* AlAgSeTe in I2₁2₁2₁, orthorhombic: r²SCAN cell length a 6.112 Å, b-axis lattice constant 6.310 Å, c lattice constant 11.45 Å, ρ 5.136 g/cm3, average nearest-neighbor distance ⟨dNN⟩ 2.539 Å
* ScO₂ in C2/m, monoclinic, +1.5% uniaxial strain along [100]: HSE06 cell length a 6.651 Å, b-axis lattice constant 3.347 Å, c lattice constant 5.712 Å, ρ 4.039 g/cm3, average nearest-neighbor distance ⟨dNN⟩ 1.879 Å, min. O–1NN distance 1.425 Å